DFT results

[r²SCAN] SrTiAsF in P4/nmm: shear modulus = 38.1 GPa, Young's modulus = 96.2 GPa, Poisson's ratio = 0.26, ρ = 4.80 g/cm3, bulk modulus under hydrostatic loading = 66.7 GPa, universal anisotropy index (5G_V/G_R + K_V/K_R − 6) = 0.09
[strained cells' levels (r²SCAN, without spin-orbit coupling)] half-Heusler ZrPdPb in F-43m, temperature: 900, bands: hse06, carriers: electrons, doping: 19: deformation potential constant E_1 for electrons = 0.8 eV